Computed values

When Rb2Ce2ScS6 in C2/m is calculated with r2SCAN+rVV10, the principal EFG component V$_{zz}$ at the Rb site is -5.62 ×10²¹ V/m², the EFG asymmetry parameter η at the Rb site is 0.07, the Rb quadrupolar coupling constant C$_Q$ (absolute value) is 18.1 MHz, the highest nuclear quadrupole resonance frequency of rubidium is 9.08 MHz, the principal EFG component V$_{zz}$ at the Sc site is -0.68 ×10²¹ V/m² and the EFG asymmetry parameter η at the Sc site is 0.73. When Al$_2$Cu$_5$Si in I4/mmm is calculated with r2SCAN, the principal EFG component V$_{zz}$ at the Al site is 0.07 ×10²¹ V/m², the EFG asymmetry parameter η at the Al site is 0.00, the Al quadrupolar coupling constant C$_Q$ (absolute value) is 0.258 MHz, the highest nuclear quadrupole resonance frequency of aluminum is 0.077 MHz, the principal EFG component V$_{zz}$ at the Si site is 0.82 ×10²¹ V/m² and the EFG asymmetry parameter η at the Si site is 0.00. We ran r2SCAN on LaS$_3$Y$_2$ in P-3m1 and found that its principal EFG component V$_{zz}$ at the La site is -4.00 ×10²¹ V/m², its EFG asymmetry parameter η at the La site is 0.00, its La quadrupolar coupling constant C$_Q$ (absolute value) is 19.9 MHz, its highest nuclear quadrupole resonance frequency of lanthanum is 4.27 MHz, its principal EFG component V$_{zz}$ at the Y site is 0.26 ×10²¹ V/m² and its EFG asymmetry parameter η at the Y site is 0.00. We ran r2SCAN on Pt$_2$ScZn in Pmmn and found that its principal EFG component V$_{zz}$ at the Sc site is 1.37 ×10²¹ V/m², its EFG asymmetry parameter η at the Sc site is 0.06, its Sc quadrupolar coupling constant C$_Q$ (absolute value) is 7.26 MHz, its highest nuclear quadrupole resonance frequency of scandium is 1.56 MHz, its principal EFG component V$_{zz}$ at the Zn site is 2.52 ×10²¹ V/m² and its EFG asymmetry parameter η at the Zn site is 0.44. We ran r2SCAN on GaHO$_5$S in C2/c and found that its principal EFG component V$_{zz}$ at the Ga site is -8.91 ×10²¹ V/m², its EFG asymmetry parameter η at the Ga site is 0.16, its Ga quadrupolar coupling constant C$_Q$ (absolute value) is 36.8 MHz, its highest nuclear quadrupole resonance frequency of gallium is 18.5 MHz, its principal EFG component V$_{zz}$ at the H site is 4.04 ×10²¹ V/m² and its EFG asymmetry parameter η at the H site is 0.13. When RaSe3 in P-421m is calculated with r2SCAN+rVV10, the principal EFG component V$_{zz}$ at the Ra site is -4.06 ×10²¹ V/m² and the EFG asymmetry parameter η at the Ra site is 0.00. When Rb2Li2PdO4 in C2/m is calculated with r2SCAN, the principal EFG component V$_{zz}$ at the Rb site is -8.42 ×10²¹ V/m², the EFG asymmetry parameter η at the Rb site is 0.16, the Rb quadrupolar coupling constant C$_Q$ (absolute value) is 27.2 MHz, the highest nuclear quadrupole resonance frequency of rubidium is 13.7 MHz, the principal EFG component V$_{zz}$ at the Li site is -0.27 ×10²¹ V/m² and the EFG asymmetry parameter η at the Li site is 0.17. When CaMnSb3 in Pbcm is calculated with r2SCAN, the principal EFG component V$_{zz}$ at the Ca site is -0.58 ×10²¹ V/m², the EFG asymmetry parameter η at the Ca site is 0.94, the Ca quadrupolar coupling constant C$_Q$ (absolute value) is 0.570 MHz, the highest nuclear quadrupole resonance frequency of calcium is 0.111 MHz, the principal EFG component V$_{zz}$ at the Mn site is 2.47 ×10²¹ V/m² and the EFG asymmetry parameter η at the Mn site is 0.59. When AuLi$_4$NaO$_4$ in C2/m is calculated with r2SCAN, the principal EFG component V$_{zz}$ at the Na site is 4.15 ×10²¹ V/m², the EFG asymmetry parameter η at the Na site is 0.31, the Na quadrupolar coupling constant C$_Q$ (absolute value) is 10.4 MHz, the highest nuclear quadrupole resonance frequency of sodium is 5.31 MHz, the principal EFG component V$_{zz}$ at the O site is 14.4 ×10²¹ V/m² and the EFG asymmetry parameter η at the O site is 0.18. We ran r2SCAN on Ga$_2$Ir$_3$W in P4/mmm and found that its principal EFG component V$_{zz}$ at the W site is 6.07 ×10²¹ V/m², its EFG asymmetry parameter η at the W site is 0.00, its principal EFG component V$_{zz}$ at the Ga site is -2.58 ×10²¹ V/m², its EFG asymmetry parameter η at the Ga site is 0.00, its Ga quadrupolar coupling constant C$_Q$ (absolute value) is 10.7 MHz and its highest nuclear quadrupole resonance frequency of gallium is 5.34 MHz. We ran r2SCAN+rVV10 on Bi$_2$Cl$_8$Hg$_3$S$_2$ in C2/m and found that its principal EFG component V$_{zz}$ at the Bi site is -6.58 ×10²¹ V/m², its Bi quadrupolar coupling constant C$_Q$ (absolute value) is 67.1 MHz, its highest nuclear quadrupole resonance frequency of bismuth is 11.1 MHz, its principal EFG component V$_{zz}$ at the S site is -8.55 ×10²¹ V/m² and its EFG asymmetry parameter η at the S site is 0.23. When La$_5$Te$_4$Zn in I4/m is calculated with r2SCAN+rVV10, the principal EFG component V$_{zz}$ at the Zn site is -1.80 ×10²¹ V/m², the EFG asymmetry parameter η at the Zn site is 0.00, the Zn quadrupolar coupling constant C$_Q$ (absolute value) is 5.31 MHz, the highest nuclear quadrupole resonance frequency of zinc is 1.59 MHz, the principal EFG component V$_{zz}$ at the Te site is 3.92 ×10²¹ V/m² and the EFG asymmetry parameter η at the Te site is 0.55.